First-principles data

Crystal & Space group & Theory & Interband ε2 at 0.5 eV & Interband ε2 at 0.75 eV & Interband ε2 at 1 eV & Interband ε2 at 1.25 eV & Interband ε2 at 1.5 eV & Interband ε2 at 2 eV \\
\hline
CeAu4Si2 (cerium gold silicide) & Cmmm, No. 65 & r2SCAN & 50 & 44 & 35 & 30 & 20 & 15 \\